Calculated properties

## F2NaO2P [C2/c]
r2SCAN+rVV10 results
formation energy: -2.66 eV/atom

## C3Mg2 [C2/m]
DFT (LDA) results
remark: without LO-TO splitting
highest-frequency Γ mode without LO–TO splitting: 1752 cm-1

## Al2Cs2O7Sb2 [P-3m1]
DFT (r2SCAN) results
highest polar LO phonon frequency: 1036 cm-1

## PtNi4Al5 [P4/m]
rMGGAC results
DOS within ~0.2 eV of EF: 0.377 states/eV per atom

## Ir3MoZr4 [I4/mmm]
DFT (r2SCAN) results
DOS at EF with SOC: 0.42 per eV per atom

## AlBO3 [C2/c]
DFT (r2SCAN) results
density: 3.81 g cm⁻³
E_hull (compound itself excluded from the hull): 51 meV/atom
atomization energy per atom: 6.57 eV/atom

## AgLaOSe [P4/nmm], for T = 300 K
DFT (r2SCAN) results
median speed of the phonons responsible for heat conduction along the hardest heat-flow direction: 2.2 km/s
median relaxation time τ of the heat carriers in the most thermally resistive direction: 8.7 ps

## IrNi8Y3 [R-3m]
DFT (r2SCAN) results
remark: metallic, and in good metals electrons carry most of the heat
bulk-to-shear modulus ratio: 2.52
longitudinal elastic wave velocity (vl): 5.15 km/s
shear-wave speed cs: 2.62 km/s
average speed of sound: 2.94 km/s
Debye temperature (ΘD): 359 K
lower limit of lattice thermal conductivity: 0.97 W/mK

## S2SiSr2Te2 [P2_1/m]
r2SCAN+rVV10 results
RMS atomic displacement (Te, a axis, 298 K): 0.115 angstrom
√⟨u_b²⟩ of Te at 298 K: 0.146 angstrom
square root of the c-axis mean-square displacement (MSD) of Te at 298 K: 0.103 angstrom
RMS atomic displacement (S, a axis, 298 K): 0.112 angstrom
√⟨u_b²⟩ of S at 298 K: 0.097 angstrom
square root of the c-axis mean-square displacement (MSD) of S at 298 K: 0.115 angstrom

## GeSe [I4/m]
r2SCAN+rVV10 results
E_above_hull: 135 meV/atom
atomization energy per atom: 3.49 eV/atom
density: 4.50 g cm⁻³
experiment: GeSe (Pnma): cohesive energy 642 kJ/mol, or 3.33 eV per atom (heats of formation); GeSe (orthorhombic, Pnma): density 5.52 g/cm³

## Na5V3Cl12 [P-62m]
r2SCAN+U results
density of electronic states at εF: 0.32 per eV per atom

## CoIr6V [P4/mmm]
DFT (r2SCAN) results
formation energy: -0.25 eV/atom

## F6GaInMn(2-1-14) surface [P312], F termination above MnInGaF4, from the bulk band edges
r2SCAN+U results
E_vac − E_VBM: 6.44 eV

## Ga2PtTi [P4/mmm]
DFT (r2SCAN) results
bulk modulus K: 158 GPa

## Au3FePd4 [P4/mmm]
DFT (r2SCAN) results
real dielectric function ε1(633 nm): -12
imaginary relative permittivity (2nk) at 633 nm: 22

## N4NbTaTi2 [P3m1]
SevenNet-l3i5 (machine-learned potential) results
elastic modulus C44: 38.59 GPa
VRH Poisson's ratio: 0.417
polycrystalline P-wave velocity: 6.054 km/s
transverse elastic wave velocity in the polycrystal: 2.286 km/s
Debye temperature ΘD from the average sound velocity: 330.6 K

## CaO6PtTe [P-31c]
DFT (r2SCAN) results
elastic tensor component C11: 260 GPa
elastic tensor component C12: 125 GPa
elastic tensor component C13: 67.4 GPa
elastic tensor component C33: 115 GPa
elastic tensor component C44: 50.3 GPa
elastic tensor component C15: 8.6 GPa

## Co2Ni [P-3m1], double counting: fixed, kelvin: 600
PBEsol+DMFT at 600 K with a fixed double counting, paramagnetic results
Eg (DMFT, paramagnetic): 0.0 eV
m*/m_DFT from DMFT: 2.00
linear specific-heat coefficient γ (DMFT, per f.u.): 37.5 mJ/(mol K²)
largest long-lived local moment along one axis in paramagnetic DMFT: 0.70 μ_B
max. local √⟨m_z²⟩ (DMFT): 1.60 μ_B

## FeInRh2 [P4/mmm]
DFT (r2SCAN) results
400–700 nm absorption cross section per volume of a sphere in water in the small-particle limit: 11 μm²/μm³
700–1350 nm absorption cross section per volume of a sphere in water in the small-particle limit: 3.0 μm²/μm³

## CoInLa2Sn [P4/mmm]
DFT (r2SCAN) results
bare Drude plasma energy: 3.44 eV
minimum unscreened plasma energy over polarizations: 2.56 eV
energy of the lowest-lying plasmon: 12.36 eV
αs (opaque sample): 43 %
T_vis of a 10 nm film: 23 %
width of the hyperbolic region: 0.00 eV

## O4SiSm2Te [Pbcm]
DFT (r2SCAN) results
remark: without LO-TO splitting
highest-frequency Γ mode without LO–TO splitting: 945 cm-1

## AgAuHfTi [P4mm]
DFT (r2SCAN) results
mean atomic volume: 18.2 A^3/atom

## Ir3Mg2PtSi4 [P-4m2]
DFT (r2SCAN) results
remark: metallic, and in good metals electrons carry most of the heat
bulk-to-shear modulus ratio: 3.35
longitudinal elastic wave velocity (vl): 5.03 km/s
shear-wave speed cs: 2.32 km/s
average speed of sound: 2.62 km/s
Debye temperature (ΘD): 311 K
lower limit of lattice thermal conductivity: 0.86 W/mK

## PbTe(100) [Fm-3m] covered by Mo(100) [Im-3m]
r2SCAN+rVV10 results
closest atomic contact across the interface: 2.86 angstrom

## B4BaO12Sb2 [C2/c], for T = 300 K
DFT (r2SCAN) results
single-grain lattice thermal conductivity κl (a axis, 100 nm grain): 2.7 W/mK
lattice contribution to the thermal conductivity along b within one grain of size 100 nm: 1.7 W/mK
grain-interior phonon thermal conductivity parallel to c at 100 nm grain size: 2.0 W/mK

## As4W3 [C2/m]
DFT (r2SCAN) results
formation energy: -0.02 eV/atom

## HfO7Si2V [C2]
hybrid DFT (HSE06) results
highest V on-site moment magnitude within atom-centered spheres: 2.28 μ_B

## RbMgAcCl6 [P-31c]
r2SCAN+rVV10 results
calculated band gap: 5.80 eV

## LaInO3 [P63/mmc], at 8 GPa
DFT-PBEsol results
remark: without LO-TO splitting
highest-frequency Γ mode without LO–TO splitting: 664 cm-1

## Pb2Si [P3m1]
SCAN results
DOS within ~0.2 eV of EF: 0.181 states/eV per atom

## In5Mg4 [I4/mmm]
DFT (r2SCAN) results
mean Bader charge on magnesium atoms: 1.01 e
mean Bader charge on indium atoms: -0.81 e

## GaSbSeTe2 [C2/m]
HSE06+D3(BJ) results
remark: doubtful: it relaxed to a cell whose proportions differ from the given one's by over 8%
formation energy: -0.27 eV/atom